formula; symmetry; case; method; remark; result
Sn2Se3 (tin selenide); Pnma; -; r2SCAN+rVV10; -; "E_above_hull 6 meV/atom; E_coh 3.46 eV per atom; density 5.84 g/cm³; formation energy E_f calculated with spin–orbit coupling (SOC) -0.445 eV per atom"
La2N2S; C2/c; -; HSE06 + SOC; -; "intrinsic electrical conductivity divided by the relaxation time at 600 K 6.4e-05 ×10¹⁸ per Ω m s; intrinsic electrical conductivity divided by the relaxation time at 900 K 0.0079 ×10¹⁸ per Ω m s"
NbAl3Ca3Si2O14; P321; La_Ca center; r2SCAN with HSE06 band edges; further charges may be stable; "no-phonon line energy for hole trapping by the defect in charge state 0 4.23 eV; lattice relaxation energy for hole capture by the 0 charge state 1.19 eV; mean phonon energy of the q → q + 1 hole-capture transition with q = 0 71 meV; lower-bound estimate of the Huang–Rhys parameter S for hole trapping in charge state 0 16.7; classical activation energy for non-radiative capture of a hole by the defect with charge 0 1.94 eV; free-to-bound emission peak (radiative hole capture, initial q = 0) 3.04 eV"
YKGeS4; P2_1; at 300 kelvin; r2SCAN+rVV10; -; "50% thermal conductivity accumulation frequency 37 cm^-1; 90% thermal conductivity accumulation frequency 131 cm^-1"
LiMg2Ga; Fm-3m; -; r2SCAN meta-GGA; -; enthalpy of formation -0.20 eV per atom
C38H32Cl4Si2; P-1; -; HSE06 hybrid DFT; -; calculated E_gap 4.09 eV
TiRb2Cl4Br2; I4/mmm; -; r2SCAN meta-GGA; -; "lowest optical phonon frequency at Γ (imaginary shown as negative) 24.06 cm^-1; average electronic part of the relative permittivity 3.302; mean long-wavelength refractive index 1.817; optical birefringence (extraordinary minus ordinary) 0.078"
Cu11Ga; Cmmm; -; r2SCAN meta-GGA; -; incompressibility 158 GPa
CsRb3Os2O8; P-3m1; -; r2SCAN meta-GGA; -; maximum local spin magnetic moment μ_spin within a sphere 0.66 μB
Y3BiSe2 (yttrium bismuth selenide); P-3m1; -; r2SCAN+rVV10; -; N(EF) including spin-orbit coupling 0.38 per eV per atom
intermetallic PaCu4Al2; I4/mmm; -; r2SCAN meta-GGA; -; magnetic moment per atom 0.00 μ_B/atom
Mg5SeS4; I4/mmm; -; Boltzmann equation in r2SCAN; -; "fraction of the phonon thermal conductivity carried by interband tunneling at 300 K (r2SCAN BTE) 6.15 %; lattice thermal conductivity anisotropy ratio κ_max/κ_min at 300 K (BTE, r2SCAN) 1.45; lattice thermal conductivity along the least conductive direction at 300 K (BTE, r2SCAN) 5.76 W m-1 K-1; average phonon linewidth-to-frequency ratio at 300 K from the Boltzmann transport equation with r2SCAN 2.12 %; directionally averaged lattice contribution to the thermal conductivity at 300 K (DFT, r2SCAN) 7.5 W m-1 K-1"
Ca2Ni4GaAs3; P-4m2; -; r2SCAN meta-GGA; -; "plasma energy 4.49 eV; RMS Fermi velocity 4.53 ×10⁵ m/s; resistivity–mean free path product (ρλ) 11.6 ×10⁻¹⁶ Ω m²; smallest principal plasma frequency 4.06 eV; highest plasma frequency ωp in any direction 4.69 eV; best-axis ρλ 10.4 ×10⁻¹⁶ Ω m²"
CdAlCl4; P-1; holes; HSE06 + SOC; The holes are so heavy that they may hop rather than move in bands, which the calculation assumes; "Seebeck coefficient S at T = 300 K and doping concentration 1e+18 cm⁻³ 747 μV K⁻¹; Seebeck coefficient S at T = 300 K and doping concentration 1e+19 cm⁻³ 548 μV K⁻¹; Seebeck coefficient S at T = 300 K and doping concentration 1e+20 cm⁻³ 351 μV K⁻¹; Seebeck coefficient S at T = 300 K and doping concentration 1e+21 cm⁻³ 154 μV K⁻¹"
Rb2NaCmBr6; Fm-3m; -; r2SCAN+rVV10; -; "Vzz at the Rb nucleus 0.00 ×10²¹ V/m²; Vzz at the Na nucleus 0.00 ×10²¹ V/m²; electric field gradient Vzz at Cm 0.00 ×10²¹ V/m²; Vzz at the Br nucleus 5.71 ×10²¹ V/m²; ηQ(Br) 0.00; magnitude of e²qQ/h at the Br site 42.6 MHz"
TlCu2RuCl8; P-1; -; r2SCAN+U+rVV10; -; "VBM-referenced center of mass of the occupied Ru 4d partial DOS -3.55 eV; per-atom electron population of the occupied Cl(3p) states 5.4; VBM-referenced center of mass of the occupied Cl 3p partial DOS -3.26 eV"
V2La2SrBaO8; Amm2; -; HSEsol; -; magnetic moment per atom 0.29 μ_B/atom
FrKI2 (francium potassium iodide); R-3m; (0001) biaxial strain, ε = -3%; DFT (PBEsol); -; calculated smallest valence-to-conduction band gap at the same k-point 3.571 eV
TeO3; R-3c; electrons; r2SCAN + SOC; -; "maximum S²σ/τ at 300 K 3.0 ×10¹⁰ W/(m K² s); maximum S²σ/τ at 600 K 8.1 ×10¹⁰ W/(m K² s); maximum S²σ/τ at 900 K 15 ×10¹⁰ W/(m K² s)"
Ni6AlGe (nickel aluminum germanide); P4/mmm; -; r2SCAN meta-GGA; -; "plasma energy 2.76 eV; RMS Fermi velocity 2.15 ×10⁵ m/s; resistivity–mean free path product (ρλ) 16.9 ×10⁻¹⁶ Ω m²; smallest principal plasma frequency 2.67 eV; highest plasma frequency ωp in any direction 2.80 eV; best-axis ρλ 16.4 ×10⁻¹⁶ Ω m²"
Mg2NiCr3S8 (magnesium nickel chromium sulfide); R-3m; -; r2SCAN meta-GGA; -; "Vzz at the Mg nucleus -0.03 ×10²¹ V/m²; Vzz at the Ni nucleus -1.07 ×10²¹ V/m²; ηQ(Ni) 0.00; magnitude of e²qQ/h at the Ni site 4.18 MHz; highest ν_NQR(Ni) 2.09 MHz; Vzz at the Cr nucleus -1.19 ×10²¹ V/m²"
intermetallic YHf2Rh3; P4/mmm; -; HSE06 hybrid DFT; -; mean atomic volume 18.3 Å^3/atom
intermetallic TiAgAu; I4mm; -; PBEsol+SOC; -; "N(E) within ~0.2 eV of EF 0.611 states/eV per atom; maximum atom-resolved spin moment 0.281 μB; magnitude of the largest atomic orbital magnetic moment 0.028 μB"
intermetallic ZrCr2; Cmcm; -; r2SCAN meta-GGA; -; "saturation magnetisation μ_0M_s 0.021 T; electron spin polarisation at εF -1 %"